{"compound": "Fd-3m YPt2(110) on Fd-3m Gd2Sn2O7(110)", "method": "r2SCAN+rVV10", "remark": "this method failed a lab check: work of separation", "separation work [J m-2]": 2.54}
{"compound": "CaCu2Ge2", "space_group": "I4/mmm", "method": "DFT (r2SCAN)", "percent change in lattice parameter a per 1% change in volume": 0.37, "percent change in lattice parameter c per 1% change in volume": 0.25}